r2SCAN+rVV10 predicts that a-Se0.57Ge0.38Sn0.05 (remark: a learned potential made the glass) has a vibrational contribution to the entropy at room temperature of 4.91 k_B per atom and a zero-point energy of 26.2 meV per atom.